{"compound": "Bi4Nb", "space_group": "P4/mcc, No. 124", "method": "r2SCAN+rVV10", "net magnetization [μB per atom]": 0.0}
{"compound": "SnCs2O2 (10-1)", "space_group": "P-1, No. 2", "method": "r2SCAN+rVV10", "surface energy γ [J m⁻²]": 0.3}
{"compound": "GaAl2N3", "space_group": "P3m1", "method": "DFT-r2SCAN", "ΔEf [eV per atom]": -1.3}
{"compound": "Ca(N3)2 (calcium diazide)", "space_group": "P-1, No. 2", "method": "a fit to the RPA's screening (on r2SCAN's bands)", "screening parameter μ [Å⁻¹]": 1.24}